Computed values

Task: estimate the r²SCAN result for monoclinic Ca$_3$Pd$_4$Si$_2$ [C2/m].
Answer: energy above hull 74 meV/atom, cohesive energy 4.32 eV/atom, states at Fermi level 0.45 per eV per atom, unenhanced Sommerfeld coefficient 9.54 mJ/(mol K²) and density 5.39 g/cm³

Q: What does r²SCAN+rVV10 give for triclinic CrNb$_2$Te$_2$Se$_4$ [P1]?
A: The energy above hull is 81 meV/atom, the cohesive energy is 4.41 eV/atom, the states at Fermi level is 0.51 per eV per atom, the unenhanced Sommerfeld coefficient is 10.89 mJ/(mol K²), the density is 6.33 g/cm³ and the formation energy with spin-orbit coupling is -0.733 eV/atom.

Q: What does r²SCAN give for rhombohedral Sc$_4$Ir$_2$Pt [R-3m]?
A: The energy above hull is 8 meV/atom, the cohesive energy is 6.23 eV/atom, the states at Fermi level is 0.50 per eV per atom, the unenhanced Sommerfeld coefficient is 8.26 mJ/(mol K²), the density is 9.58 g/cm³ and the formation energy with spin-orbit coupling is -1.065 eV/atom.

Q: What does r²SCAN give for monoclinic Sr$_3$Zn$_2$In$_2$ [C2/m]?
A: The energy above hull is 31 meV/atom, the cohesive energy is 2.27 eV/atom, the states at Fermi level is 0.61 per eV per atom, the unenhanced Sommerfeld coefficient is 10.01 mJ/(mol K²) and the density is 4.76 g/cm³.

Task: estimate the r²SCAN+rVV10 result for monoclinic CsZnZrTe$_3$ [P2$_1$/m].
Answer: energy above hull 35 meV/atom, cohesive energy 3.64 eV/atom, states at Fermi level 0.13 per eV per atom, unenhanced Sommerfeld coefficient 1.86 mJ/(mol K²), density 5.40 g/cm³ and formation energy with spin-orbit coupling -0.971 eV/atom

Q: What does r²SCAN+rVV10 give for monoclinic hafnium tritelluride (HfTe$_3$) [P2$_1$/m]?
A: The energy above hull is 13 meV/atom, the cohesive energy is 4.28 eV/atom, the states at Fermi level is 0.30 per eV per atom, the unenhanced Sommerfeld coefficient is 2.88 mJ/(mol K²), the density is 8.00 g/cm³ and the formation energy with spin-orbit coupling is -0.724 eV/atom.

Task: estimate the r²SCAN+rVV10 result for monoclinic U$_2$HfS$_6$ [C2/m].
Answer: energy above hull 102 meV/atom, cohesive energy 5.83 eV/atom, states at Fermi level 0.55 per eV per atom, unenhanced Sommerfeld coefficient 11.79 mJ/(mol K²), density 6.09 g/cm³ and formation energy with spin-orbit coupling -1.705 eV/atom

Q: What does r²SCAN give for Mg3Pd6Cu [P21/m]?
A: The energy above hull is 32 meV/atom, the cohesive energy is 3.87 eV/atom, the states at Fermi level is 0.24 per eV per atom, the unenhanced Sommerfeld coefficient is 5.7 mJ/(mol K²) and the density is 8.59 g/cm³.

Task: estimate the r²SCAN result for tetragonal Hf$_2$Pd$_9$Pt [P4/mmm].
Answer: energy above hull 53 meV/atom, cohesive energy 5.22 eV/atom, states at Fermi level 0.53 per eV per atom, unenhanced Sommerfeld coefficient 14.9 mJ/(mol K²), density 13.42 g/cm³ and formation energy with spin-orbit coupling -0.612 eV/atom

Q: What does r²SCAN give for monoclinic Cu$_8$AuAl$_2$ [C2/m]?
A: The energy above hull is 39 meV/atom, the cohesive energy is 3.92 eV/atom, the states at Fermi level is 0.29 per eV per atom, the unenhanced Sommerfeld coefficient is 7.5 mJ/(mol K²), the density is 9.13 g/cm³ and the formation energy with spin-orbit coupling is -0.128 eV/atom.

Q: What does r²SCAN give for Ni2IrB [Cmcm]?
A: The energy above hull is 38 meV/atom, the cohesive energy is 5.83 eV/atom, the states at Fermi level is 0.80 per eV per atom, the unenhanced Sommerfeld coefficient is 7.56 mJ/(mol K²), the density is 13.05 g/cm³ and the formation energy with spin-orbit coupling is -0.178 eV/atom.

Q: What does r²SCAN give for cubic MoCr$_4$Ru [F-43m]?
A: The energy above hull is 297 meV/atom, the cohesive energy is 4.03 eV/atom, the states at Fermi level is 0.97 per eV per atom, the unenhanced Sommerfeld coefficient is 13.68 mJ/(mol K²) and the density is 8.97 g/cm³.

Q: What does r²SCAN give for tetragonal MgMnSb [P4/nmm]?
A: The energy above hull is 34 meV/atom, the cohesive energy is 2.81 eV/atom, the states at Fermi level is 0.34 per eV per atom, the unenhanced Sommerfeld coefficient is 2.40 mJ/(mol K²), the density is 5.34 g/cm³ and the formation energy with spin-orbit coupling is -0.311 eV/atom.

Task: estimate the r²SCAN result for Fe3Ru [Pmmn].
Answer: energy above hull 150 meV/atom, cohesive energy 4.92 eV/atom, states at Fermi level 0.96 per eV per atom, unenhanced Sommerfeld coefficient 9.04 mJ/(mol K²) and density 8.94 g/cm³

Q: What does r²SCAN give for CePd3In2 [Pnma]?
A: The energy above hull is 0.0 meV/atom, the cohesive energy is 4.28 eV/atom, the states at Fermi level is 0.44 per eV per atom, the unenhanced Sommerfeld coefficient is 6.24 mJ/(mol K²) and the density is 9.63 g/cm³.

Q: What does r²SCAN give for C40 TaSi2 [P6422]?
A: The energy above hull is 0.0 meV/atom, the cohesive energy is 6.22 eV/atom, the states at Fermi level is 0.31 per eV per atom, the unenhanced Sommerfeld coefficient is 2.22 mJ/(mol K²), the density is 9.11 g/cm³ and the formation energy with spin-orbit coupling is -0.457 eV/atom.
Measurements on it find a Sommerfeld coefficient of 3.21 mJ/(mol K²) (low-temperature specific heat), a density of 9.07 g/cm³ (hexagonal, X-ray density) and a formation enthalpy of -119.2 kJ/mol (298 K).

Q: What does r²SCAN give for PdCu4Si [C2/m]?
A: The energy above hull is 64 meV/atom, the cohesive energy is 4.20 eV/atom, the states at Fermi level is 0.33 per eV per atom, the unenhanced Sommerfeld coefficient is 4.62 mJ/(mol K²) and the density is 8.82 g/cm³.

Q: What does r²SCAN give for orthorhombic La$_3$Ni$_2$In$_7$ [Cmmm]?
A: The energy above hull is 21 meV/atom, the cohesive energy is 3.70 eV/atom, the states at Fermi level is 0.57 per eV per atom, the unenhanced Sommerfeld coefficient is 16.2 mJ/(mol K²) and the density is 7.43 g/cm³.

Q: What does r²SCAN give for orthorhombic Sc$_2$PtAu [Pmc2$_1$]?
A: The energy above hull is 8 meV/atom, the cohesive energy is 5.37 eV/atom, the states at Fermi level is 0.64 per eV per atom, the unenhanced Sommerfeld coefficient is 6.04 mJ/(mol K²), the density is 10.37 g/cm³ and the formation energy with spin-orbit coupling is -1.095 eV/atom.

Task: estimate the r²SCAN result for trigonal Rb$_3$LiTl$_2$F$_9$ [P-3m1].
Answer: energy above hull 68 meV/atom, cohesive energy 3.60 eV/atom, states at Fermi level 0.11 per eV per atom, unenhanced Sommerfeld coefficient 3.8 mJ/(mol K²), density 5.56 g/cm³ and formation energy with spin-orbit coupling -2.521 eV/atom

Task: estimate the r²SCAN result for CaScPt2Ga [I-4m2].
Answer: energy above hull 69 meV/atom, cohesive energy 5.13 eV/atom, states at Fermi level 0.48 per eV per atom, unenhanced Sommerfeld coefficient 5.60 mJ/(mol K²), density 8.94 g/cm³ and formation energy with spin-orbit coupling -1.051 eV/atom

Task: estimate the r²SCAN result for orthorhombic Zr$_4$GaC$_2$ [Cmcm].
Answer: energy above hull 30 meV/atom, cohesive energy 6.66 eV/atom, states at Fermi level 0.47 per eV per atom, unenhanced Sommerfeld coefficient 7.70 mJ/(mol K²) and density 6.60 g/cm³

Q: What does r²SCAN+rVV10 give for InPo [P63/mmc]?
A: The energy above hull is 0.0 meV/atom, the cohesive energy is 2.84 eV/atom, the states at Fermi level is 0.002 per eV per atom, the unenhanced Sommerfeld coefficient is 0.012 mJ/(mol K²), the density is 7.05 g/cm³ and the formation energy with spin-orbit coupling is -0.219 eV/atom.

Q: What does r²SCAN give for La3Co7B2 [C2/m]?
A: The energy above hull is 119 meV/atom, the cohesive energy is 4.86 eV/atom, the states at Fermi level is 0.57 per eV per atom, the unenhanced Sommerfeld coefficient is 16.3 mJ/(mol K²) and the density is 8.32 g/cm³.

Task: estimate the r²SCAN result for rhombohedral Sr$_4$In$_2$Ga [R-3m].
Answer: energy above hull 86 meV/atom, cohesive energy 2.52 eV/atom, states at Fermi level 0.48 per eV per atom, unenhanced Sommerfeld coefficient 7.91 mJ/(mol K²) and density 4.16 g/cm³

Task: estimate the r²SCAN result for tetragonal Y$_8$AuGe$_5$ [I-4].
Answer: energy above hull 45 meV/atom, cohesive energy 4.93 eV/atom, states at Fermi level 0.50 per eV per atom, unenhanced Sommerfeld coefficient 16.4 mJ/(mol K²), density 6.08 g/cm³ and formation energy with spin-orbit coupling -0.952 eV/atom

Q: What does r²SCAN give for monoclinic Pt$_5$Ga [C2/m]?
A: The energy above hull is 52 meV/atom, the cohesive energy is 5.47 eV/atom, the states at Fermi level is 0.89 per eV per atom, the unenhanced Sommerfeld coefficient is 12.60 mJ/(mol K²), the density is 19.16 g/cm³ and the formation energy with spin-orbit coupling is -0.247 eV/atom.

Task: estimate the r²SCAN result for K3Au5Pb [Imma].
Answer: energy above hull 0.0 meV/atom, cohesive energy 2.86 eV/atom, states at Fermi level 0.20 per eV per atom, unenhanced Sommerfeld coefficient 4.14 mJ/(mol K²), density 9.12 g/cm³ and formation energy with spin-orbit coupling -0.357 eV/atom

Q: What does r²SCAN give for orthorhombic Cr$_2$Co$_3$Ir$_3$ [Amm2]?
A: The energy above hull is 89 meV/atom, the cohesive energy is 5.38 eV/atom, the states at Fermi level is 0.83 per eV per atom, the unenhanced Sommerfeld coefficient is 15.60 mJ/(mol K²), the density is 13.93 g/cm³ and the formation energy with spin-orbit coupling is -0.070 eV/atom.

Q: What does r²SCAN give for cubic TiIrCuGa [F-43m]?
A: The energy above hull is 89 meV/atom, the cohesive energy is 5.19 eV/atom, the states at Fermi level is 0.81 per eV per atom, the unenhanced Sommerfeld coefficient is 7.64 mJ/(mol K²), the density is 11.1 g/cm³ and the formation energy with spin-orbit coupling is -0.552 eV/atom.

Task: estimate the r²SCAN+rVV10 result for CuPt-ordered In$_2$SbAs [R3m].
Answer: energy above hull 27 meV/atom, cohesive energy 3.04 eV/atom, states at Fermi level 0.011 per eV per atom, unenhanced Sommerfeld coefficient 0.12 mJ/(mol K²), density 5.64 g/cm³ and formation energy with spin-orbit coupling -0.255 eV/atom

Q: What does r²SCAN give for hexagonal Hf$_4$GeC$_2$As [P-6m2]?
A: The energy above hull is 38 meV/atom, the cohesive energy is 6.92 eV/atom, the states at Fermi level is 0.30 per eV per atom, the unenhanced Sommerfeld coefficient is 5.60 mJ/(mol K²), the density is 11.61 g/cm³ and the formation energy with spin-orbit coupling is -0.988 eV/atom.